DFT results

Calculations on InGaAl3P5 (R3m) with r2SCAN+rVV10 yield a conventional cell volume (hexagonal axes, 30 atoms) of 640.0 Å³ and a volume per atom of 21.33 Å³.